First-principles data

At the PET-OMat-S (machine-learned potential) level, the Al-Co-Ag compound AlCoAg14 [#65] shows a volume of 17.2 Å3/atom.

At the WC level, Cu5Si (pentacopper silicide) [#189] shows a lowest Γ-point phonon frequency excluding acoustic modes (imaginary reported as negative) of 121.1 cm⁻¹.

According to r2SCANh, fergusonite lanthanum orthoniobate [#15] has a magnetic moment of 0.00 μB per atom.

At the r²SCAN level, the (0 2 3) facet of Hf4GaN2 (hafnium gallium nitride) [#63] shows an electron work function of 3.55 eV.

According to GGA-PBEsol, Pb2HgSnS4 (lead mercury tin sulfide) [#166] (remark: doubtful: the gap is so narrow that the bands may be inverted) has a harmonic average of the effective mass of holes over crystal directions of 0.334 mₑ.

At the r²SCAN level, the Hf-Mo-Fe compound HfMoFe4 [#216] shows a lightness (L*) of 82, an a* (CIELAB colour) of -1, a b* (CIELAB color) of 2 and a CIELAB chroma C* of 3.

At the r2SCAN+rVV10 level, Rb4U3PuSe8 (rubidium uranium plutonium selenide) [#166] shows a μ_U of 2.63 Bohr magnetons and a μ_Pu of 5.02 Bohr magnetons.

According to GGA-PBEsol, the (10-11) facet of LaMn6Sn4Ge2 (lanthanum manganese tin germanide) [#191] (8.1 Å film) has a magnetic moment of 1.12 μB per atom.

According to r²SCAN, AgBi2NbO6 [P21/c] has a nearest-neighbour Nb–O distance of 1.95 angstrom, a nearest-neighbour Bi–O distance of 2.08 angstrom and a nearest-neighbour Ag–O distance of 2.20 angstrom.

At the r²SCAN level, the Mn-Rh-Sn compound Mn3Rh4Sn [#139] shows a DOS at EF of 0.47 per eV per atom.

According to a photovoltaic cell's simulation (drift-diffusion, with HSE06's gap and AMSET on r2SCAN's bands), MgSiAsP [#24] has a PCE under the lamp of 4.5 %, a FF under lamp light of 73 %, a short-circuit current density Jsc normalized to lamp irradiance of 80 mA/W and a PV cell open circuit voltage under lamp irradiation of 0.77 V.

At the r²SCAN level, CaLaCo4B4 (calcium lanthanum cobalt boride) [#123] shows an electric field gradient Vzz at Ca of -3.62 ×10²¹ V/m², a (Vxx − Vyy)/Vzz at the Ca site of 0.00, a modulus of the calcium nuclear quadrupole coupling e²Qq/h of 3.57 MHz, a highest zero-field quadrupole resonance frequency of the Ca nuclei of 0.766 MHz, an electric field gradient Vzz at La of -25.0 ×10²¹ V/m² and a (Vxx − Vyy)/Vzz at the La site of 0.00.

According to r2SCAN+rVV10, a (1 1 0)-oriented ordered CaTe0.2Se0.8 surface [#87] (CaTe-terminated, with CaSe beneath, from the bulk band edges) has a surface ionization potential of 5.40 eV.

According to r²SCAN, Pt3Ga2As (platinum gallium arsenide) [#63] has a Pt 5d orbital occupancy per atom of 8.9, a Pt 5d-band center vs. EF (occupied states) of -3.89 eV, a Ga 4s orbital occupancy per atom of 1.2, a Ga 4s-band center vs. EF (occupied states) of -6.96 eV, a Ga 4p orbital occupancy per atom of 2.0 and a Ga 4p-band center vs. EF (occupied states) of -4.18 eV.

At the r2SCAN+rVV10 level, single-layer WSSe (S side down) supported on NbN (100) shows an unrelaxed work of separation W_sep of 1.151 J/m2, an interfacial spacing of 2.744 angstrom, a WF of the contact of 3.196 eV and a vacuum level with the sheet relative to that without it of 0.639 eV.

At the HSE level, CdMn2Cl6 [P-31m] shows a computed direct band gap of 4.75 eV.

According to PET-MAD-S 1.6 (machine-learned potential), Zr2GaC [R3m] has an E_form of -0.83 eV per atom.

At the r²SCAN level, AgScS2 (silver scandium sulfide) [#12] shows an elastic stiffness constant C46 of 0.6 GPa.

According to r2SCAN+rVV10, eulytine-type Bi4Ge3O12 (100) with an orthorhombic BaCO3 (101) overlayer has a separation work of 0.80 J/m2, a shortest interfacial contact distance of 1.90 angstrom and a dipole-induced potential shift at the interface of -1.45 eV.

According to HSE, Na2PtO2 (sodium platinum oxide) [#71] has a computed E_gap of 3.08 eV.

According to HSE, InSiO3 [#15] has a computed E_gap of 3.56 eV.

At the r²SCAN level, Zr substituting for Sc (site 3 of 3) in MgSc5Zn4 [P4/mmm] (1 in 20) shows a ΔE_sub of 0.34 eV.

At the HSE level, interstitial H in MgCdSi2As4 [I-4] shows a transition level ε(-/+) measured from the VBM of 1.11 eV and a transition level ε(-/+) measured down from the CBM of 0.77 eV.

According to r2SCAN+rVV10 with HSE06 band edges, a rhombohedral ZnSnF6 (01-12)/SiC (110) [F-43m] junction has a barrier height for holes going from ZnSnF6 to SiC of -5.05 eV and a barrier height for electrons going from SiC to ZnSnF6 of -0.952 eV.